First-principles data

RuSi (C2/m), (001) surface, ending in Si over Ru by DFT (r2SCAN) → surface formation energy 1.81 J m-2